DFT results

InYSe$_{2}$ (R3m, No. 160) by r2SCAN meta-GGA => conventional cell volume (hexagonal axes, Z = 3) 346.1 Å³
MoWSeTe$_{2}$S (P3m1, No. 156) by rev-vdW-DF2 => conventional cell volume 132.0 Å³, number of formula units Z 1
TiHf$_{4}$C$_{5}$ (R-3m, No. 166) by GGA-PBEsol => conventional cell volume (hexagonal axes) 354.0 Å³, number of formula units Z 3
C14 Cr$_{2}$Ta by SevenNet-l3i5 (machine-learned potential) => conventional cell volume (12 atoms) 167.0 Å³, volume per atom 13.92 Å³
ordered Sn$_{0.6}$Si$_{0.4}$ (Imm2, No. 44) by GFN1-xTB (tight binding) => conventional cell volume (20 atoms) 570.0 Å³, volume per atom 28.50 Å³
InZr$_{2}$C (R-3m, No. 166) by r2SCAN meta-GGA => conventional cell volume (hexagonal axes, 12 atoms) 220.3 Å³, volume per atom 18.36 Å³
Ru$_{2}$Sc$_{3}$AgTe$_{3}$ (Imm2, No. 44) by r2SCAN meta-GGA => conventional cell volume (18 atoms) 385.6 Å³
AlScN$_{2}$ (P4/nmm, No. 129) by GGA-PBEsol => conventional cell volume 78.99 Å³, number of formula units Z 2, volume per atom 9.873 Å³
SnCdK$_{2}$S$_{3}$Se (Cm, No. 8) by vdW-DF3-opt1 => conventional cell volume 448.3 Å³, number of atoms in the cell 16
Cd6S2SeTe3 (Cm) by Stillinger-Weber (force field) => conventional cell volume (24 atoms) 711.3 Å³
MgSn3O4 (Pmm2) by PBE+D3(BJ) => conventional cell volume (Z = 1) 138.9 Å³
cubic strontium titanate by rVV10 => conventional cell volume 61.50 Å³, number of formula units Z 1, volume per atom 12.30 Å³
ordered Al$_{2}$Se$_{0.5}$S$_{1.5}$Te (Cm, No. 8) by MS0 => conventional cell volume 538.1 Å³, number of atoms in the cell 20, volume per atom 26.91 Å³
Na$_{5}$CrP$_{2}$O$_{8}$F$_{2}$ (P-3, No. 147) by r2SCAN+U => conventional cell volume 640.4 Å³, number of formula units Z 3, volume per atom 11.86 Å³
ordered Hf$_{0.5}$Zr$_{0.5}$As$_{2}$ (Pmn2$_{1}$, No. 31) by DFT-LDA => conventional cell volume 217.4 Å³, number of atoms in the cell 12
In$_{14}$PdZnLa$_{16}$O$_{48}$ (P-1, No. 2) by r2SCANh => conventional cell volume (Z = 1) 1104 Å³
Cu$_{3}$Pd (Fm-3m, No. 225) by GGA-PBE => conventional cell volume 206.9 Å³, number of formula units Z 4
tetragonal perovskite barium metaplumbate by r2SCAN meta-GGA => conventional cell volume (Z = 4) 316.4 Å³
MnP-type ruthenium arsenide by r2SCAN meta-GGA => conventional cell volume 121.6 Å³, number of formula units Z 4, volume per atom 15.20 Å³
Mo$_{3}$Ti$_{5}$ (Cmmm, No. 65) by r2SCAN+SOC => conventional cell volume 258.5 Å³, number of atoms in the cell 16
SnPbSSe (R3m, No. 160) by WC => conventional cell volume (hexagonal axes) 318.8 Å³, number of atoms in the cell 12
RuMo (Pmmn, No. 59) by r2SCAN+rVV10 => conventional cell volume (4 atoms) 58.36 Å³, volume per atom 14.59 Å³
potassium selenide (Pnma, No. 62) by r2SCAN meta-GGA => conventional cell volume 409.0 Å³, number of atoms in the cell 12
NbAs (I41md) by GGA-PBE => conventional cell volume (Z = 4) 143.5 Å³
Mg$_{3}$Ag$_{5}$ (C2/m, No. 12) by PET-OMAD-S (machine-learned potential) => conventional cell volume 276.9 Å³, number of atoms in the cell 16
IrRhBaSi$_{2}$ (I-4m2, No. 119) by SG4 => conventional cell volume (10 atoms) 194.2 Å³, volume per atom 19.42 Å³
HfSrBaGeO$_{6}$ (F-43m, No. 216) by GGA-PBEsol => conventional cell volume (Z = 4) 503.1 Å³
Ni$_{2}$CoRuSi$_{8}$ (P4/mmm, No. 123) by HSE06 hybrid DFT => conventional cell volume 158.3 Å³, number of atoms in the cell 12
Fr$_{2}$SeS$_{2}$ (Cmc2$_{1}$, No. 36) by r2SCAN meta-GGA => conventional cell volume 754.7 Å³, number of formula units Z 4, volume per atom 37.74 Å³
Sr$_{2}$Na$_{2}$Si$_{5}$O$_{13}$ (P-1, No. 2) by r2SCAN meta-GGA => conventional cell volume (44 atoms) 600.2 Å³
Cs$_{2}$SeS$_{2}$ (Cmc2$_{1}$, No. 36) by GGA-PBEsol => conventional cell volume (20 atoms) 666.9 Å³, volume per atom 33.35 Å³
Ta5CN4 (P63/mmc) by r2SCAN meta-GGA => conventional cell volume 216.6 Å³, number of formula units Z 2